{"compound": "Lu2PtO5", "space_group": "#156", "method": "PET-MAD, harmonic, at constant volume, on a structure that the potential relaxed and DFT didn't", "constant-volume heat capacity CV at 298 K (MLIP, harmonic approximation) [J/(mol K)]": 155.2}
{"compound": "Ru3IrNi2", "space_group": "#156", "method": "PBEsol+DMFT", "Sommerfeld coefficient γ [mJ/(mol K²)]": 24.906}
{"compound": "ScTaFeCo", "space_group": "F-43m", "method": "r2SCAN meta-GGA", "convex hull distance ΔE_hull [meV/atom]": 110, "cohesive energy (E_coh) [eV/atom]": 5.46, "density of states at the Fermi level [per eV per atom]": 0.42, "bare electronic specific heat coefficient γ [mJ/(mol K²)]": 4.00, "density [g cm⁻³]": 9.66, "ΔHf (incl. SOC) [eV/atom]": -0.120}
{"compound": "neodymium oxyfluoride (NdOF)", "space_group": "#62", "method": "r2SCAN meta-GGA", "phonon contribution to the entropy (T = 50 K) [J/(mol K)]": 6.0, "phonon contribution to the entropy (T = 100 K) [J/(mol K)]": 21.3, "phonon contribution to the entropy (T = 200 K) [J/(mol K)]": 51.6, "phonon contribution to the entropy (T = 298 K) [J/(mol K)]": 75.3, "phonon contribution to the entropy (T = 600 K) [J/(mol K)]": 123.0, "phonon contribution to the entropy (T = 1000 K) [J/(mol K)]": 160.2}
{"compound": "Pt3Ni", "space_group": "#166", "method": "PBEsol+DMFT", "Sommerfeld coefficient γ [mJ/(mol K²)]": 22.636}
{"compound": "Ba2IrPtN", "space_group": "P4/mmm", "method": "r2SCAN+rVV10", "convex hull distance ΔE_hull [meV/atom]": 76, "cohesive energy (E_coh) [eV/atom]": 5.29, "density of states at the Fermi level [per eV per atom]": 0.20, "bare electronic specific heat coefficient γ [mJ/(mol K²)]": 2.40, "density [g cm⁻³]": 9.34, "ΔHf (incl. SOC) [eV/atom]": -0.663}
{"compound": "ScPd2Cu2", "space_group": "C2/m", "method": "r2SCAN meta-GGA", "convex hull distance ΔE_hull [meV/atom]": 116, "cohesive energy (E_coh) [eV/atom]": 4.47, "density of states at the Fermi level [per eV per atom]": 0.47, "bare electronic specific heat coefficient γ [mJ/(mol K²)]": 5.50, "density [g cm⁻³]": 8.77}
{"compound": "Al5Ni", "space_group": "#123", "method": "PBEsol+DMFT", "Sommerfeld coefficient γ [mJ/(mol K²)]": 5.460}